With r2SCAN, we obtain for Y3InO6 in R-3 (at 300 K) an ω at 50% κ_ph accumulation (100 nm grains) of 86 cm⁻¹ and an ω at 90% κ_ph accumulation (100 nm grains) of 205 cm⁻¹.

With r²SCAN+U, we obtain for Mn2CrSbO6 in P21/c (at 600 K) an ω at 50% κ_ph accumulation (100 nm grains) of 71 cm⁻¹ and an ω at 90% κ_ph accumulation (100 nm grains) of 364 cm⁻¹.

With r2SCAN, we obtain for SmSnF₇ in P2₁/c (absolute temperature 300 K) an ω at 50% κ_ph accumulation (100 nm grains) of 44 cm⁻¹ and an ω at 90% κ_ph accumulation (100 nm grains) of 157 cm⁻¹.

With r2SCAN, we obtain for Hf₂Pd₂GaSb in I4̄2d (absolute temperature 300 K) an ω at 50% κ_ph accumulation (100 nm grains) of 66 cm⁻¹ and an ω at 90% κ_ph accumulation (100 nm grains) of 134 cm⁻¹.

With r2SCAN, we obtain for tau-Co₂₀Al₃B₆ (absolute temperature 300 K) an ω at 50% κ_ph accumulation (100 nm grains) of 96 cm⁻¹ and an ω at 90% κ_ph accumulation (100 nm grains) of 195 cm⁻¹.

Calculations on CoAs₂O₆ in P3̄1m (absolute temperature 300 K) with r²SCAN+U yield an ω at 50% κ_ph accumulation (100 nm grains) of 128 cm⁻¹ and an ω at 90% κ_ph accumulation (100 nm grains) of 379 cm⁻¹.

With r2SCAN, we obtain for Li₂Cu₃(SeO₃)₂(SeO₄)₂ in C2/c (absolute temperature 600 K) an ω at 50% κ_ph accumulation (100 nm grains) of 41 cm⁻¹ and an ω at 90% κ_ph accumulation (100 nm grains) of 145 cm⁻¹.

With r²SCAN+rVV10, we obtain for SrCd2Sb2 in P-3m1 (at 300 K) an ω at 50% κ_ph accumulation (100 nm grains) of 38 cm⁻¹ and an ω at 90% κ_ph accumulation (100 nm grains) of 103 cm⁻¹.

Calculations on Li5GaO4 in Pbca (at 600 K) with r2SCAN yield an ω at 50% κ_ph accumulation (100 nm grains) of 74 cm⁻¹ and an ω at 90% κ_ph accumulation (100 nm grains) of 139 cm⁻¹.

Calculations on Ba2MgBiSb in Cmc21 (at 600 K) with r²SCAN+rVV10 yield an ω at 50% κ_ph accumulation (100 nm grains) of 33 cm⁻¹ and an ω at 90% κ_ph accumulation (100 nm grains) of 74 cm⁻¹.

Calculations on CsGdHgSe₃ in Cmcm (absolute temperature 300 K) with r²SCAN+rVV10 yield an ω at 50% κ_ph accumulation (100 nm grains) of 36 cm⁻¹ and an ω at 90% κ_ph accumulation (100 nm grains) of 89 cm⁻¹.

With r2SCAN, we obtain for Ca₂Pb in Pnma (absolute temperature 600 K) an ω at 50% κ_ph accumulation (100 nm grains) of 32 cm⁻¹ and an ω at 90% κ_ph accumulation (100 nm grains) of 123 cm⁻¹.

Calculations on Mn₄RhS₈ in C2/m (absolute temperature 600 K) with r2SCAN yield an ω at 50% κ_ph accumulation (100 nm grains) of 68 cm⁻¹ and an ω at 90% κ_ph accumulation (100 nm grains) of 135 cm⁻¹.

Calculations on CuF₃ in R3̄c (absolute temperature 600 K) with r2SCAN yield an ω at 50% κ_ph accumulation (100 nm grains) of 101 cm⁻¹ and an ω at 90% κ_ph accumulation (100 nm grains) of 306 cm⁻¹.

With r2SCAN, we obtain for NaErS₂ in R3̄m (absolute temperature 300 K) an ω at 50% κ_ph accumulation (100 nm grains) of 79 cm⁻¹ and an ω at 90% κ_ph accumulation (100 nm grains) of 161 cm⁻¹.

With r²SCAN+rVV10, we obtain for RhPS₄ in P1̄ (absolute temperature 600 K) an ω at 50% κ_ph accumulation (100 nm grains) of 63 cm⁻¹ and an ω at 90% κ_ph accumulation (100 nm grains) of 165 cm⁻¹.